Calculated properties

When triclinic Mn6O5F7 (P1) is calculated with r²SCAN+U, the volume of the conventional unit cell is 201.2 Å³, the number of formula units Z is 1 and the volume per atom is 11.18 Å³. When orthorhombic PdTiP (Pnma) is calculated with r²SCAN, the cell volume (Z = 4) is 172.4 Å³.